Holes in Ta2NiS5 (space group Cmcm) was studied in r2SCAN + SOC (remark: The undoped crystal's own electrons and holes change the coefficient by 10 μV/K or more up to 10²⁰ per cm³ at 300 K, up to 10²⁰ at 600 K and up to 10²¹ at 900 K, and the second set's often at heavier doping and lower temperature too. Those values, of which some even have their sign reversed, hang on the gap, and on giving electrons and holes the same relaxation time. r2SCAN usually makes a gap too narrow. HSE06 gives these bands a gap of 0.46 eV), where its Seebeck coefficient at 600 K (doping 1e+18 per cm³) equals -12 μV/K, its Seebeck coefficient at 600 K (doping 1e+19 per cm³) equals -9 μV/K and its Seebeck coefficient at 600 K (doping 1e+20 per cm³) equals 17 μV/K.
Within HSE06 + SOC, CB electrons in ZnSO4·H2O (space group #15) is found to have a Seebeck coefficient at 600 K (doping 1e+18 per cm³) of -493 μV/K, a Seebeck coefficient at 600 K (doping 1e+19 per cm³) of -298 μV/K and a Seebeck coefficient at 600 K (doping 1e+20 per cm³) of -124 μV/K.
Within r2SCAN + SOC, mobile holes (h⁺) in hexaindium heptasulfide (space group #11) (remark: The undoped crystal's own electrons and holes change the coefficient by 10 μV/K or more up to 10¹⁸ per cm³ at 600 K and up to 10¹⁹ at 900 K, and the second set's often at heavier doping and lower temperature too. Those values, of which some even have their sign reversed, hang on the gap, and on giving electrons and holes the same relaxation time. r2SCAN usually makes a gap too narrow. HSE06 gives these bands a gap of 0.81 eV) is found to have a Seebeck coefficient at 600 K (doping 1e+18 per cm³) of 364 μV/K, a Seebeck coefficient at 600 K (doping 1e+19 per cm³) of 302 μV/K and a Seebeck coefficient at 600 K (doping 1e+20 per cm³) of 127 μV/K.
Within r2SCAN + SOC, CB electrons in Sr4Ti5Si4O22 (space group #12) is found to have a Seebeck coefficient at 600 K (doping 1e+18 per cm³) of -586 μV/K, a Seebeck coefficient at 600 K (doping 1e+19 per cm³) of -387 μV/K, a Seebeck coefficient at 600 K (doping 1e+20 per cm³) of -190 μV/K and a Seebeck coefficient at 600 K (doping 1e+21 per cm³) of -36 μV/K.
CB electrons in copper(I) phosphate (space group #121) was studied in HSE06 + SOC, where its Seebeck coefficient at 600 K (doping 1e+18 per cm³) equals -477 μV/K, its Seebeck coefficient at 600 K (doping 1e+19 per cm³) equals -282 μV/K and its Seebeck coefficient at 600 K (doping 1e+20 per cm³) equals -112 μV/K.
Mobile holes (h⁺) in TmMoO4Cl (space group #12) was studied in r2SCAN + SOC, where its Seebeck coefficient at 600 K (doping 1e+18 per cm³) equals 750 μV/K, its Seebeck coefficient at 600 K (doping 1e+19 per cm³) equals 551 μV/K, its Seebeck coefficient at 600 K (doping 1e+20 per cm³) equals 352 μV/K and its Seebeck coefficient at 600 K (doping 1e+21 per cm³) equals 144 μV/K.
Mobile holes (h⁺) in InSbTe2 (space group #160) was studied in HSE06 + SOC, where its Seebeck coefficient at 600 K (doping 1e+18 per cm³) equals 10 μV/K, its Seebeck coefficient at 600 K (doping 1e+19 per cm³) equals 24 μV/K, its Seebeck coefficient at 600 K (doping 1e+20 per cm³) equals 105 μV/K and its Seebeck coefficient at 600 K (doping 1e+21 per cm³) equals 51 μV/K.
Within HSE06 + SOC, CB electrons in cesium hexafluorotitanate (space group #225) (remark: The electrons are so heavy that they may hop rather than move in bands, which the calculation assumes) is found to have a Seebeck coefficient at 600 K (doping 1e+18 per cm³) of -869 μV/K, a Seebeck coefficient at 600 K (doping 1e+19 per cm³) of -671 μV/K, a Seebeck coefficient at 600 K (doping 1e+20 per cm³) of -472 μV/K and a Seebeck coefficient at 600 K (doping 1e+21 per cm³) of -272 μV/K.
Within r2SCAN + SOC, CB electrons in ordered Hg0.5Cd0.5Te (space group #8) (remark: The undoped crystal's own electrons and holes change the coefficient by 10 μV/K or more up to 10¹⁸ per cm³ at 600 K and up to 10¹⁸ at 900 K, and the second set's often at heavier doping and lower temperature too. Those values hang on the gap, and on giving electrons and holes the same relaxation time. r2SCAN usually makes a gap too narrow. HSE06 gives these bands a gap of 0.46 eV) is found to have a Seebeck coefficient at 600 K (doping 1e+18 per cm³) of -113 μV/K and a Seebeck coefficient at 600 K (doping 1e+19 per cm³) of -77 μV/K.
Within HSE06 + SOC, CB electrons in YMgIn (space group #189) is found to have a Seebeck coefficient at 600 K (doping 1e+18 per cm³) of -19 μV/K, a Seebeck coefficient at 600 K (doping 1e+19 per cm³) of -19 μV/K, a Seebeck coefficient at 600 K (doping 1e+20 per cm³) of -21 μV/K and a Seebeck coefficient at 600 K (doping 1e+21 per cm³) of -31 μV/K.
Within r2SCAN + SOC, mobile holes (h⁺) in ordered Sr0.75Ca0.25SnO3 (space group #6) is found to have a Seebeck coefficient at 600 K (doping 1e+18 per cm³) of 770 μV/K, a Seebeck coefficient at 600 K (doping 1e+19 per cm³) of 572 μV/K, a Seebeck coefficient at 600 K (doping 1e+20 per cm³) of 375 μV/K and a Seebeck coefficient at 600 K (doping 1e+21 per cm³) of 185 μV/K.
Within HSE06 + SOC, electrons in IrSbSe (space group Pca21) is found to have a Seebeck coefficient at 600 K (doping 1e+18 per cm³) of -532 μV/K, a Seebeck coefficient at 600 K (doping 1e+19 per cm³) of -336 μV/K, a Seebeck coefficient at 600 K (doping 1e+20 per cm³) of -161 μV/K and a Seebeck coefficient at 600 K (doping 1e+21 per cm³) of -90 μV/K.
Holes in Cs2NaBiCl6 (space group Fm-3m) was studied in HSE06 + SOC, where its Seebeck coefficient at 600 K (doping 1e+18 per cm³) equals 760 μV/K, its Seebeck coefficient at 600 K (doping 1e+19 per cm³) equals 561 μV/K, its Seebeck coefficient at 600 K (doping 1e+20 per cm³) equals 362 μV/K and its Seebeck coefficient at 600 K (doping 1e+21 per cm³) equals 156 μV/K.
CB electrons in Ta2Rh2InSb (space group #122) was studied in HSE06 + SOC, where its Seebeck coefficient at 600 K (doping 1e+18 per cm³) equals -585 μV/K, its Seebeck coefficient at 600 K (doping 1e+19 per cm³) equals -389 μV/K, its Seebeck coefficient at 600 K (doping 1e+20 per cm³) equals -204 μV/K and its Seebeck coefficient at 600 K (doping 1e+21 per cm³) equals -77 μV/K.
Within r2SCAN + SOC, CB electrons in Ho2O2Se (space group #164) is found to have a Seebeck coefficient at 600 K (doping 1e+18 per cm³) of -589 μV/K, a Seebeck coefficient at 600 K (doping 1e+19 per cm³) of -392 μV/K, a Seebeck coefficient at 600 K (doping 1e+20 per cm³) of -205 μV/K and a Seebeck coefficient at 600 K (doping 1e+21 per cm³) of -73 μV/K.
Within r2SCAN + SOC, electrons in Sr3In(BO3)3 (space group R-3) is found to have a Seebeck coefficient at 600 K (doping 1e+18 per cm³) of -519 μV/K, a Seebeck coefficient at 600 K (doping 1e+19 per cm³) of -322 μV/K, a Seebeck coefficient at 600 K (doping 1e+20 per cm³) of -143 μV/K and a Seebeck coefficient at 600 K (doping 1e+21 per cm³) of -31 μV/K.
CB electrons in Ba2TeO5 (space group #15) was studied in r2SCAN + SOC, where its Seebeck coefficient at 600 K (doping 1e+18 per cm³) equals -516 μV/K, its Seebeck coefficient at 600 K (doping 1e+19 per cm³) equals -320 μV/K, its Seebeck coefficient at 600 K (doping 1e+20 per cm³) equals -143 μV/K and its Seebeck coefficient at 600 K (doping 1e+21 per cm³) equals -42 μV/K.
Mobile holes (h⁺) in CaZn(AsO4)F (space group #15) was studied in HSE06 + SOC, where its Seebeck coefficient at 600 K (doping 1e+18 per cm³) equals 782 μV/K, its Seebeck coefficient at 600 K (doping 1e+19 per cm³) equals 584 μV/K, its Seebeck coefficient at 600 K (doping 1e+20 per cm³) equals 386 μV/K and its Seebeck coefficient at 600 K (doping 1e+21 per cm³) equals 192 μV/K.
Electrons in MgSiAsP (space group I212121) was studied in HSE06 + SOC, where its Seebeck coefficient at 600 K (doping 1e+18 per cm³) equals -459 μV/K, its Seebeck coefficient at 600 K (doping 1e+19 per cm³) equals -268 μV/K and its Seebeck coefficient at 600 K (doping 1e+20 per cm³) equals -127 μV/K.
Within HSE06 + SOC, mobile holes (h⁺) in Sr2ZnPN (space group #11) is found to have a Seebeck coefficient at 600 K (doping 1e+18 per cm³) of 562 μV/K, a Seebeck coefficient at 600 K (doping 1e+19 per cm³) of 365 μV/K, a Seebeck coefficient at 600 K (doping 1e+20 per cm³) of 179 μV/K and a Seebeck coefficient at 600 K (doping 1e+21 per cm³) of 32 μV/K.
Within r2SCAN + SOC, CB electrons in famatinite (Cu3SbS4) (remark: The undoped crystal's own electrons and holes change the coefficient by 10 μV/K or more up to 10²⁰ per cm³ at 300 K, up to 10²¹ at 600 K and up to 10²¹ at 900 K, and the second set's often at heavier doping and lower temperature too. Those values, of which some even have their sign reversed, hang on the overlap, and on giving electrons and holes the same relaxation time. r2SCAN can close a real gap. HSE06 gives these bands a gap of 0.43 eV) is found to have a Seebeck coefficient at 600 K (doping 1e+18 per cm³) of 41 μV/K, a Seebeck coefficient at 600 K (doping 1e+19 per cm³) of 40 μV/K, a Seebeck coefficient at 600 K (doping 1e+20 per cm³) of 28 μV/K and a Seebeck coefficient at 600 K (doping 1e+21 per cm³) of -49 μV/K.
Within HSE06 + SOC, mobile holes (h⁺) in tetragonal zirconia is found to have a Seebeck coefficient at 600 K (doping 1e+18 per cm³) of 858 μV/K, a Seebeck coefficient at 600 K (doping 1e+19 per cm³) of 660 μV/K, a Seebeck coefficient at 600 K (doping 1e+20 per cm³) of 461 μV/K and a Seebeck coefficient at 600 K (doping 1e+21 per cm³) of 267 μV/K.
Within HSE06 + SOC, holes in LaGaO3 (space group Pm-3m) is found to have a Seebeck coefficient at 600 K (doping 1e+18 per cm³) of 906 μV/K, a Seebeck coefficient at 600 K (doping 1e+19 per cm³) of 708 μV/K, a Seebeck coefficient at 600 K (doping 1e+20 per cm³) of 509 μV/K and a Seebeck coefficient at 600 K (doping 1e+21 per cm³) of 312 μV/K.
Within r2SCAN + SOC, CB electrons in Ca2Mg2As2O (space group #139) is found to have a Seebeck coefficient at 600 K (doping 1e+18 per cm³) of -451 μV/K, a Seebeck coefficient at 600 K (doping 1e+19 per cm³) of -258 μV/K and a Seebeck coefficient at 600 K (doping 1e+20 per cm³) of -99 μV/K.
Within r2SCAN + SOC, electrons in GaTaF6 (space group Fm-3m) (remark: The electrons are so heavy that they may hop rather than move in bands, which the calculation assumes) is found to have a Seebeck coefficient at 600 K (doping 1e+18 per cm³) of -824 μV/K, a Seebeck coefficient at 600 K (doping 1e+19 per cm³) of -626 μV/K, a Seebeck coefficient at 600 K (doping 1e+20 per cm³) of -427 μV/K and a Seebeck coefficient at 600 K (doping 1e+21 per cm³) of -226 μV/K.
Within r2SCAN + SOC, CB electrons in DyIr3B2 (space group #191) (remark: The undoped crystal's own electrons and holes change the coefficient by 10 μV/K or more up to 10²¹ per cm³ at 300 K, up to 10²¹ at 600 K and up to 10²¹ at 900 K, and the second set's often at heavier doping and lower temperature too. Those values hang on the overlap, and on giving electrons and holes the same relaxation time. r2SCAN can close a real gap. In the DFT code and without spin-orbit coupling, HSE06 gives these bands no gap) is found to have a Seebeck coefficient at 600 K (doping 1e+18 per cm³) of -21 μV/K, a Seebeck coefficient at 600 K (doping 1e+19 per cm³) of -21 μV/K, a Seebeck coefficient at 600 K (doping 1e+20 per cm³) of -21 μV/K and a Seebeck coefficient at 600 K (doping 1e+21 per cm³) of -21 μV/K.
Within r2SCAN + SOC, mobile holes (h⁺) in K2Ag4S3 (space group #12) (remark: The undoped crystal's own electrons and holes change the coefficient by 10 μV/K or more up to 10¹⁹ per cm³ at 600 K and up to 10¹⁹ at 900 K, and the second set's often at heavier doping and lower temperature too. Those values hang on the gap, and on giving electrons and holes the same relaxation time. r2SCAN usually makes a gap too narrow. HSE06 gives these bands a gap of 0.88 eV) is found to have a Seebeck coefficient at 600 K (doping 1e+18 per cm³) of 200 μV/K, a Seebeck coefficient at 600 K (doping 1e+19 per cm³) of 361 μV/K, a Seebeck coefficient at 600 K (doping 1e+20 per cm³) of 184 μV/K and a Seebeck coefficient at 600 K (doping 1e+21 per cm³) of 52 μV/K.
Mobile holes (h⁺) in Sr3Sn2O7 (space group #63) was studied in r2SCAN + SOC (remark: The holes are so heavy that they may hop rather than move in bands, which the calculation assumes), where its Seebeck coefficient at 600 K (doping 1e+18 per cm³) equals 816 μV/K, its Seebeck coefficient at 600 K (doping 1e+19 per cm³) equals 617 μV/K, its Seebeck coefficient at 600 K (doping 1e+20 per cm³) equals 419 μV/K and its Seebeck coefficient at 600 K (doping 1e+21 per cm³) equals 220 μV/K.
Within HSE06 + SOC, CB electrons in HgGeSe (space group #12) is found to have a Seebeck coefficient at 600 K (doping 1e+18 per cm³) of -29 μV/K, a Seebeck coefficient at 600 K (doping 1e+19 per cm³) of -30 μV/K, a Seebeck coefficient at 600 K (doping 1e+20 per cm³) of -32 μV/K and a Seebeck coefficient at 600 K (doping 1e+21 per cm³) of -34 μV/K.
Holes in Rh(SO4)F (space group P-1) was studied in r2SCAN + SOC (remark: The undoped crystal's own electrons and holes change the coefficient by 10 μV/K or more up to 10¹⁸ per cm³ at 900 K, and the second set's often at heavier doping and lower temperature too. Those values hang on the gap, and on giving electrons and holes the same relaxation time. r2SCAN usually makes a gap too narrow. HSE06 gives these bands a gap of 3.23 eV), where its Seebeck coefficient at 600 K (doping 1e+18 per cm³) equals 818 μV/K, its Seebeck coefficient at 600 K (doping 1e+19 per cm³) equals 619 μV/K, its Seebeck coefficient at 600 K (doping 1e+20 per cm³) equals 421 μV/K and its Seebeck coefficient at 600 K (doping 1e+21 per cm³) equals 224 μV/K.
Within HSE06 + SOC, CB electrons in K2P2S6 (space group #71) is found to have a Seebeck coefficient at 600 K (doping 1e+18 per cm³) of -642 μV/K, a Seebeck coefficient at 600 K (doping 1e+19 per cm³) of -444 μV/K, a Seebeck coefficient at 600 K (doping 1e+20 per cm³) of -250 μV/K and a Seebeck coefficient at 600 K (doping 1e+21 per cm³) of -79 μV/K.
Holes in Tl4O3 (space group P21/m) was studied in HSE06 + SOC, where its Seebeck coefficient at 600 K (doping 1e+18 per cm³) equals 638 μV/K, its Seebeck coefficient at 600 K (doping 1e+19 per cm³) equals 441 μV/K, its Seebeck coefficient at 600 K (doping 1e+20 per cm³) equals 255 μV/K and its Seebeck coefficient at 600 K (doping 1e+21 per cm³) equals 108 μV/K.